| crystal | space group | method | result |
|---|---|---|---|
| K3PuSi2O7 | Cmcm | r2SCAN+U | conventional cell volume 846.6 Å³; number of formula units Z 4 |
| Nb3Co4Cu | I4/mmm | MACE-MPA-0 (machine-learned potential) | unit cell volume 215.9 Å³; number of formula units Z 2 |